Calculations on SrCuAg in No. 119 with DFT-r2SCAN yield a Bader partial charge averaged over Sr sites of 1.38 e, a Bader partial charge averaged over Cu sites of -0.57 e and a Bader partial charge averaged over Ag sites of -0.81 e.